Calculated properties

Sc2HfZn8 (C2/m, No. 12)
functional: r²SCAN
unit cell volume (22 atoms): 355.3 Å³

MgSnH6 (R-3, No. 148)
functional: HSE06
unit cell volume (hexagonal axes, 24 atoms): 262.1 Å³

SrRu2Ga3 (P6/mmm)
functional: OFR2
unit cell volume (Z = 1): 108.0 Å³

Co12Zn4C3 (P4/mmm, No. 123)
functional: r²SCAN
unit cell volume: 200.8 Å³
number of atoms in the cell: 19

TaNbCN (Pmm2, No. 25)
functional: PBE
unit cell volume (Z = 2): 89.94 Å³
volume per atom: 11.24 Å³

LaRh3In4 (Im-3m, No. 229)
functional: PBEsol
unit cell volume (Z = 2): 311.5 Å³

WCo3Si4 (R3, No. 146)
functional: BLYP
unit cell volume (hexagonal axes, Z = 3): 310.6 Å³

GeSi3O8 (P3, No. 143)
functional: MACE-MPA-0 (machine-learned potential)
unit cell volume: 201.0 Å³
number of atoms in the cell: 12

V2Ga (Cmcm)
functional: PBEsol
unit cell volume: 160.1 Å³
number of formula units Z: 4
volume per atom: 13.34 Å³

CdCr2SnO6 (R3, No. 146)
functional: r²SCAN
unit cell volume (hexagonal axes, Z = 3): 331.1 Å³
volume per atom: 11.04 Å³

CoRuPt2Ni4Si8 (Cm, No. 8)
functional: r²SCAN
unit cell volume (Z = 2): 414.9 Å³
volume per atom: 12.97 Å³

Ag2GeSSe2 (Cmc21)
functional: r²SCAN+rVV10
unit cell volume: 573.3 Å³
number of atoms in the cell: 24
volume per atom: 23.89 Å³